Th2Co15Cu2 (R-3m) / GGA-PBE / crystal density: 9.86 g cm⁻³ / energy above the lowest-energy combination of other phases: 28 meV per atom / atomisation energy per atom: 5.08 eV/atom / total density of states (TDOS) at E$_F$: 1.22 per eV per atom
ScNbB4 (P6/mmm) / r²SCAN / crystal density: 5.27 g cm⁻³ / atomisation energy per atom: 6.81 eV/atom / total density of states (TDOS) at E$_F$: 0.15 per eV per atom
YRh (#63) / GGA-PBE / crystal density: 7.46 g cm⁻³ / atomisation energy per atom: 5.73 eV/atom / total density of states (TDOS) at E$_F$: 0.21 per eV per atom
TlPbLaSe$_6$ (#108) / r²SCAN / crystal density: 6.58 g cm⁻³ / atomisation energy per atom: 3.54 eV/atom